Computed values

formula  symmetry  functional  result
barium copper arsenide (BaCuAs)  P6$_3$/mmc, No. 194  r2SCAN+rVV10  cell volume V (6 atoms) 148.2 Å³
Y-Pd-In compound YPd$_2$In$_2$  P2$_1$/m, No. 11  r²SCAN  cell volume V (Z = 2) 212.9 Å³
Sr-Cu-Sn compound SrCuSn  P6$_3$/mmc, No. 194  HSE  cell volume V 166.3 Å³; number of formula units Z 2
sodium platinum manganese oxide (Na$_3$PtMnO$_4$)  Cmcm, No. 63  PBE+U  cell volume V (36 atoms) 522.0 Å³
Ba$_2$Sr$_3$(BO$_3$)$_3$Cl  C222$_1$, No. 20  r²SCAN  cell volume V (Z = 4) 1125 Å³
titanium silicide (Ti$_3$Si)  Pm-3n, No. 223  MS-B86bl  cell volume V 125.8 Å³; number of atoms in the cell 8
rubidium gallium telluride (RbGaTe$_2$)  I4/mcm, No. 140  HSE  cell volume V (16 atoms) 562.8 Å³; volume per atom 35.17 Å³
tetragonal SRO327  -  GGA-PBE  cell volume V (Z = 2) 322.2 Å³
CaZnNCl  Cmcm, No. 63  r²SCAN  cell volume V 329.1 Å³; number of formula units Z 4
Ba4SrCdN2Bi2  Cmmm  HSE  cell volume V (20 atoms) 615.1 Å³
CoSbTe  P213  HSE  cell volume V 240.8 Å³; number of formula units Z 4
Mg$_2$BiAsO$_6$  Cmcm, No. 63  mBEEF  cell volume V (Z = 4) 530.1 Å³; volume per atom 13.25 Å³